Calculated properties

1. CaRhBe (No. 129): r2SCAN λ⟨ω²⟩ (r2SCAN, with any SOC correction) 201 meV², Allen-Dynes logarithmic average frequency ω_ln (r2SCAN, any SOC correction included) 18.6 meV